{"formula": "Ti4Fe3Pt", "sg": "P4/mmm", "xc": "r²SCAN", "absorption of a small sphere in water (400 to 700 nm) [μm²/μm³]": 12, "absorption of a small sphere in water (700 to 1350 nm) [μm²/μm³]": 4.7}
{"formula": "Nb2Fe3Al", "sg": "P63/mmc", "xc": "r²SCAN", "formation energy [eV per atom]": -0.21}
{"formula": "HfTa4Fe5", "sg": "P4/mmm", "xc": "r²SCAN", "field gradient Vzz (Hf) [×10²¹ V/m²]": -6.18, "field gradient's asymmetry (Hf)": 0.00, "quadrupole coupling size (Hf) [MHz]": 503, "highest NQR line (Hf) [MHz]": 108}
{"formula": "InAlPBi", "sg": "Pmc21", "xc": "r²SCAN", "density of states within about 0.2 eV of the Fermi level [states/eV per atom]": 0.022}